DFT results

CdZn3S4 in P-43m by r²SCAN+rVV10 => volume of the unit cell 165.3 Å³, number of formula units Z 1
Rb6Ag2O in P63mc by r²SCAN => volume of the conventional unit cell 773.6 Å³, number of formula units Z 2, volume per atom 42.98 Å³